Computed values

With r²SCAN, we obtain for CuPt₂Th (#194) a unit cell volume (Z = 2) of 155.3 Å³.

With SevenNet-0 (machine-learned potential), we obtain for magnesium metastannate (MgSnO₃) (#12) a volume of the unit cell of 255.1 Å³, a number of atoms in the cell of 20 and a volume per atom of 12.75 Å³.

With r²SCAN, we obtain for CoV₂H₆ (#71) a volume of the conventional unit cell of 113.0 Å³, a number of atoms in the cell of 18 and a volume per atom of 6.280 Å³.

Calculations on CuPtCo (#156) with PBEsol yield a volume of the unit cell (Z = 1) of 37.78 Å³ and a volume per atom of 12.59 Å³.

With PBE, we obtain for Eu₃Ge₂ (#127) a unit cell volume (Z = 2) of 284.5 Å³.

With PBEsol, we obtain for SnInCu (#166) a volume of the unit cell (hexagonal axes) of 378.2 Å³ and a number of atoms in the cell of 18.

Calculations on AlNaS₂ (#141) with PBEsol yield a unit cell volume (Z = 4) of 285.7 Å³.

With PET-OMat-S (machine-learned potential), we obtain for Ni₅PdFeMn (#25) a unit-cell volume (8 atoms) of 94.45 Å³.

Calculations on CuCeGe (#194) with GAM (remark: doubtful: it relaxed to a cell whose proportions differ from the given one's by over 8%) yield a volume of the unit cell of 128.5 Å³ and a number of atoms in the cell of 6.

With r²SCAN, we obtain for Sn₄Cu₃ (#166) a unit cell volume (hexagonal axes, Z = 3) of 421.3 Å³.

Calculations on VMnCuF₆ (#102) with PBEsol yield a volume of the unit cell of 219.4 Å³ and a number of formula units Z of 2.

With SOGGA, we obtain for ScBi3S6 (R-3) a cell volume V (hexagonal axes) of 1520 Å³, a number of formula units Z of 6 and a volume per atom of 25.34 Å³.